Simulation summary

With r²SCAN + spin-orbit coupling, we obtain for CB electrons in BaLa2O4 (Cmcm, #63) a highest power factor normalised by the relaxation time at 300 K of 3.8 ×10¹⁰ W/(m K² s), a highest power factor normalised by the relaxation time at 600 K of 10 ×10¹⁰ W/(m K² s) and a highest power factor normalised by the relaxation time at 900 K of 19 ×10¹⁰ W/(m K² s). With r²SCAN shifted to the HSE06 gap, we obtain for Am(OH)3 (P63/m) a refractive index in the long-wavelength limit of 1.80, a high-frequency dielectric constant of 3.25, an index of refraction at 589 nm of 1.84, a Δn(λ → ∞) of 0.098, a refractive-index anisotropy at 589 nm of 0.145 and an Abbe number (νd) of 23. With HSE, we obtain for a random substitutional alloy of Mg0.508Ca0.492O (Fm-3m, #225) a calculated SOC-corrected band gap of 5.82 eV and a calculated band gap bowing parameter of 2.39 eV. With r²SCAN, we obtain for Lu3(SeO3)4F (P6_3, #173) (at 600 K) a phonon thermal conductivity of 0.81 W m-1 K-1, a κL (isotopically pure) of 0.81 W m-1 K-1, a κ_lat (grain size 100 nm) of 0.78 W m-1 K-1, a phononic thermal diffusivity of 0.32 mm²/s, an isochoric heat capacity per unit volume of 2.55 MJ/(m³ K) and a specific-heat-weighted anharmonic phonon linewidth in percent of frequency of 7.1. Calculations on Sr3Cu4Zn4 (Immm, #71) with r²SCAN yield an enthalpy of formation of -0.1 eV/atom. With r²SCAN, we obtain for MoWIrPt5 (Amm2) (1 + 1 superlattice) a D_calc of 19.79 g cm⁻³, an average nearest-neighbor distance of 2.702 angstrom, a length of lattice vector a of 4.591 angstrom, a lattice parameter b of 5.500 angstrom, a c of 9.621 angstrom and an average bond length from Mo to its 12 closest atoms of 2.769 angstrom. With GGA-PBEsol, we obtain for CdHgZn6Te7Se (Cm, #8) a conduction-band effective mass of 0.06 mₑ. Calculations on Sr6MnIn(BO3)6 (P-1, #2) (at 300 K) with r²SCAN+U yield a cubic anharmonic force as a percentage of the harmonic force at classical thermal displacements of 14, a percent 4-phonon contribution to τ⁻¹ of heat-carrying phonons of 5 and a coherences' conductivity κC as a percentage of total lattice thermal conductivity of 16. Calculations on Ca2(PO4)Cl (Pbcm) (at 600 K) with r²SCAN yield a κL along a of 1.4 W m-1 K-1, a κ_lat (b axis) of 2.2 W m-1 K-1 and a lattice thermal conductivity along the c axis of 1.5 W m-1 K-1. With r²SCAN, we obtain for NiPd3Sn6 (P2_1/c, #14) a ⟨q_Bader⟩(Ni) of -0.50 e, a ⟨q_Bader⟩(Pd) of -0.66 e and a ⟨q_Bader⟩(Sn) of 0.41 e. With r²SCAN, we obtain for Ti3Fe2Ag (P4/mmm) a N_3d(EF) of Ti in states/(eV·Ti atom) of 0.63, a N_3d(EF) of Fe in states/(eV·Fe atom) of 0.36 and a N_4d(EF) of Ag in states/(eV·Ag atom) of 0.068. Calculations on Ba4FeTaO8 (Cmmm, #65) with r²SCAN+U yield a V/N of 16 Å³/atom.